Simulation summary

GeSi2N4 [P21/m] | PET-OMAD-S (machine-learned potential) | cell volume 155.2 Å³ | number of formula units Z 2
intermetallic TaMo3 [P4/mmm, No. 123] | PBE | unit-cell volume 65.15 Å³ | number of formula units Z 1 | volume per atom 16.29 Å³
HgTiPt6 [P4/mmm] | PET-OMat-S (machine-learned potential) | volume of the unit cell 128.4 Å³ | number of atoms in the cell 8
strontium ruthenium niobium oxide (Sr2RuNbO6) [P4/mmm, No. 123] | PW91 | unit-cell volume (Z = 1) 130.0 Å³
intermetallic Fe3Co3Pt [I4mm, No. 107] | r2SCAN | unit cell volume (Z = 2) 168.6 Å³
praseodymium osmium silicide (PrOsSi3) [I4mm, No. 107] | PBE | volume of the conventional unit cell 182.5 Å³ | number of formula units Z 2
lanthanum titanium scandium oxide (La2TiScO6) [R-3, No. 148] | PBEsol | conventional cell volume (hexagonal axes, Z = 3) 376.9 Å³
SnHfO3 [R-3] | LDA | unit cell volume (hexagonal axes, Z = 6) 479.4 Å³
intermetallic TbCoSn [Pnma, No. 62] | r2SCAN | volume of the conventional unit cell 253.3 Å³ | number of atoms in the cell 12
In4AlGa5As8Bi2 [C2] | PET-MAD-S 1.6 (machine-learned potential) | conventional cell volume 1072 Å³ | number of formula units Z 2
KSrPtRuO6 [P21/m, No. 11] | r2SCAN | cell volume (Z = 2) 295.6 Å³
Zr2IClBr4 [Amm2, No. 38] | SCAN+rVV10 | unit-cell volume 510.8 Å³ | number of formula units Z 2
Cd2Zn2S3Te [P3m1] | LDA | unit cell volume (8 atoms) 183.4 Å³ | volume per atom 22.92 Å³
CaMg5Ta2O2N6 [Pm, No. 6] | r2SCAN | cell volume V (Z = 1) 170.1 Å³ | volume per atom 10.63 Å³
cesium lead tin chloride (Cs3Pb2SnCl9) [P-3m1, No. 164] | r²SCAN+rVV10 | unit cell volume (15 atoms) 525.0 Å³
MgSc2MoO6 [P1] | r²SCAN+U | cell volume (Z = 1) 113.3 Å³
barium manganese zinc phosphide (BaMnZnP2) [I-4m2, No. 119] | r2SCAN | cell volume 213.3 Å³ | number of formula units Z 2
manganese chromium germanide (Mn3Cr3Ge2) [R32, No. 155] | MACE-MPA-0 (machine-learned potential) | cell volume V (hexagonal axes) 298.3 Å³ | number of atoms in the cell 24 | volume per atom 12.43 Å³
intermetallic FePt2Ni [P4/mmm, No. 123] | PBEsol | unit cell volume 52.72 Å³ | number of formula units Z 1
cesium sodium protactinium chloride (CsNaPaCl6) [P-31c, No. 163] | r²SCAN+rVV10 | volume of the unit cell (Z = 2) 650.7 Å³ | volume per atom 36.15 Å³
iron lutetium silicide (Fe2LuSi2) [I4/mmm, No. 139] | rev-vdW-DF2 | cell volume 142.8 Å³ | number of formula units Z 2
intermetallic LaNi4Ru [Cmmm, No. 65] | r2SCAN | conventional cell volume 179.4 Å³ | number of formula units Z 2 | volume per atom 14.95 Å³
MgInGaS4 [I-4] | r²SCAN+rVV10 | conventional cell volume 323.8 Å³ | number of formula units Z 2
Co2CO [P-6m2] | PBEsol+U (remark: doubtful) | volume of the unit cell (4 atoms) 33.85 Å³